Task: estimate the DFT (r2SCAN) result for SiTi2 (I4/mcm, #140) (remark: metallic, and in good metals electrons carry most of the heat).
Answer: electronic heat conductivity λe at 300 K by the Wiedemann–Franz–Lorenz law 28 W/m·K, Pugh's ductility index (B/G) 1.37, speed of sound (longitudinal) 8.14 km/s, transverse elastic wave velocity vt 4.95 km/s, average elastic wave velocity vm 5.47 km/s, Debye temp. 654 K and minimum lattice contribution to the thermal conductivity 1.6 W/m·K

Q: What does DFT (r2SCAN) give for FeSn2 (I4/mcm, #140) (absolute temperature 300 K) (remark: metallic, and in good metals electrons carry most of the heat; the lattice part leaves out scattering by electrons, so may be too high)?
A: The Wiedemann–Franz estimate of the electron thermal conductivity in PBEsol at 300 K is 21 W/m·K, the κL is 5.2 W/m·K, the lattice thermal conductivity κl in the absence of isotopic disorder is 5.3 W/m·K, the lattice contribution to the thermal conductivity with 100 nm grains is 3.3 W/m·K, the lattice thermal diffusivity is 2.5 mm²/s, the volumetric heat capacity at constant volume is 2.08 MJ/(m³ K) and the heat-capacity-weighted relative anharmonic linewidth (% of phonon frequency) is 1.4.

Task: estimate the DFT (r2SCAN) result for AgAlPdZr (F-43m, #216) (remark: metallic, and in good metals electrons carry most of the heat).
Answer: electronic heat conductivity λe at 300 K by the Wiedemann–Franz–Lorenz law 15 W/m·K, Pugh's ductility index (B/G) 5.00, speed of sound (longitudinal) 4.76 km/s, transverse elastic wave velocity vt 1.89 km/s, average elastic wave velocity vm 2.14 km/s, Debye temp. 247 K and minimum lattice contribution to the thermal conductivity 0.71 W/m·K

Q: What does DFT (r2SCAN) give for InMg6Sn (P-6m2, #187) (remark: metallic, and in good metals electrons carry most of the heat)?
A: The electronic heat conductivity λe at 300 K by the Wiedemann–Franz–Lorenz law is 51 W/m·K, the Pugh's ductility index (B/G) is 2.71, the speed of sound (longitudinal) is 4.40 km/s, the transverse elastic wave velocity vt is 2.19 km/s, the average elastic wave velocity vm is 2.46 km/s, the Debye temp. is 260 K and the minimum lattice contribution to the thermal conductivity is 0.62 W/m·K.

Task: estimate the DFT (r2SCAN) result for ordered Ta1.5Nb1.5Ir (R32, #155) (remark: metallic, and in good metals electrons carry most of the heat).
Answer: electronic heat conductivity λe at 300 K by the Wiedemann–Franz–Lorenz law 33 W/m·K, Pugh's ductility index (B/G) 2.00, speed of sound (longitudinal) 5.29 km/s, transverse elastic wave velocity vt 2.90 km/s, average elastic wave velocity vm 3.23 km/s, Debye temp. 374 K and minimum lattice contribution to the thermal conductivity 0.93 W/m·K

Task: estimate the DFT (r2SCAN) result for GaIr7 (Fm-3m, #225) (remark: metallic, and in good metals electrons carry most of the heat).
Answer: electronic heat conductivity λe at 300 K by the Wiedemann–Franz–Lorenz law 80 W/m·K, Pugh's ductility index (B/G) 1.81, speed of sound (longitudinal) 5.35 km/s, transverse elastic wave velocity vt 3.02 km/s, average elastic wave velocity vm 3.36 km/s, Debye temp. 413 K and minimum lattice contribution to the thermal conductivity 1.1 W/m·K

Q: What does DFT (r2SCAN) give for YNiZn4 (P-6m2) (remark: metallic, and in good metals electrons carry most of the heat)?
A: The electronic heat conductivity λe at 300 K by the Wiedemann–Franz–Lorenz law is 27 W/m·K, the Pugh's ductility index (B/G) is 1.99, the speed of sound (longitudinal) is 4.93 km/s, the transverse elastic wave velocity vt is 2.71 km/s, the average elastic wave velocity vm is 3.02 km/s, the Debye temp. is 358 K and the minimum lattice contribution to the thermal conductivity is 0.92 W/m·K.

Q: What does DFT (r2SCAN) give for OZr3 (P6_322, #182) (absolute temperature 300 K) (remark: metallic, and in good metals electrons carry most of the heat; the lattice part leaves out scattering by electrons, so may be too high)?
A: The electronic heat conductivity λe at 300 K by the Wiedemann–Franz–Lorenz law is 6.6 W/m·K, the lattice thermal conductivity κL in the a direction is 9.6 W/m·K, the κ_lat (b axis) is 9.6 W/m·K and the κL along c is 15 W/m·K.

Task: estimate the DFT (r2SCAN) result for Ag2Ca3Pd (P4/mmm, #123) (remark: metallic, and in good metals electrons carry most of the heat).
Answer: electronic heat conductivity λe at 300 K by the Wiedemann–Franz–Lorenz law 59 W/m·K, Pugh's ductility index (B/G) 2.17, speed of sound (longitudinal) 3.80 km/s, transverse elastic wave velocity vt 2.03 km/s, average elastic wave velocity vm 2.27 km/s, Debye temp. 235 K and minimum lattice contribution to the thermal conductivity 0.53 W/m·K

Task: estimate the DFT (r2SCAN) result for Sc3Ru2In3 (P-62m) (remark: metallic, and in good metals electrons carry most of the heat).
Answer: electronic heat conductivity λe at 300 K by the Wiedemann–Franz–Lorenz law 16 W/m·K, Pugh's ductility index (B/G) 2.38, speed of sound (longitudinal) 4.67 km/s, transverse elastic wave velocity vt 2.42 km/s, average elastic wave velocity vm 2.71 km/s, Debye temp. 299 K and minimum lattice contribution to the thermal conductivity 0.73 W/m·K

Task: estimate the DFT (r2SCAN) result for N2PSTi4 (P-6m2, #187) (remark: metallic, and in good metals electrons carry most of the heat).
Answer: electronic heat conductivity λe at 300 K by the Wiedemann–Franz–Lorenz law 30 W/m·K, Pugh's ductility index (B/G) 1.48, speed of sound (longitudinal) 8.87 km/s, transverse elastic wave velocity vt 5.29 km/s, average elastic wave velocity vm 5.85 km/s, Debye temp. 758 K and minimum lattice contribution to the thermal conductivity 2.0 W/m·K

Task: estimate the DFT (r2SCAN) result for RuPtAl2 (P4/mmm) (remark: metallic, and in good metals electrons carry most of the heat).
Answer: electronic heat conductivity λe at 300 K by the Wiedemann–Franz–Lorenz law 240 W/m·K, Pugh's ductility index (B/G) 2.07, speed of sound (longitudinal) 5.80 km/s, transverse elastic wave velocity vt 3.14 km/s, average elastic wave velocity vm 3.51 km/s, Debye temp. 437 K and minimum lattice contribution to the thermal conductivity 1.2 W/m·K